According to r2SCAN+rVV10, the (100) surface of Ba4Ge2Te3 (F-43m) has a specific surface energy of 0.3 J m-2.

At the r2SCAN+rVV10 level, the (011̄8) surface of γ-InSe (remark: may be polar) shows a specific surface energy of 0.5 J m-2.

According to DFT-r2SCAN, the (010) surface of GdNbO4 (C2/c) (ending in 2 O over Gd) has a specific surface energy of 0.8 J m-2.

According to r2SCAN+rVV10, the (110) surface of IrF₅ (C2/c) (F-terminated, with F and F beneath) has a specific surface energy of 0.2 J m-2.